MgCuP2O7 (space group P-1)
functional: DFT-HSE06
free path beyond which half of the heat is carried at 300 K by the Boltzmann equation in HSE06: 26.3 nm
share of the heat-carrying phonons' scattering that is by four-phonon collisions at 300 K by the Boltzmann equation in HSE06: 14.8 %

V8O (space group P4_2/mnm)
functional: DFT-HSE06
free path beyond which half of the heat is carried at 300 K by the Boltzmann equation in HSE06: 38.5 nm
share of the heat-carrying phonons' scattering that is by four-phonon collisions at 300 K by the Boltzmann equation in HSE06: 3.8 %

Pt2PdMnO6 (space group P2/m)
functional: DFT-HSE06
free path beyond which half of the heat is carried at 300 K by the Boltzmann equation in HSE06: 140.7 nm
share of the heat-carrying phonons' scattering that is by four-phonon collisions at 300 K by the Boltzmann equation in HSE06: 7.4 %